DFT results

- In (indium) (space group I4/mmm): LDA longitudinal velocity of sound 2.79 km s⁻¹, shear sound velocity 0.991 km s⁻¹, θ$_{D}$ 113 K [observed: longitudinal speed of sound 2.46 km/s (298 K), transverse speed of sound 710 m/s, or 0.71 km/s (A6 (tetragonal)), Debye temperature 111 K (tetragonal, 0 K, from elastic constants)]
- Cu3Mg(OH)6Cl2 (space group P-3m1): PBEsol longitudinal velocity of sound 4.99 km s⁻¹, shear sound velocity 2.80 km s⁻¹, θ$_{D}$ 419 K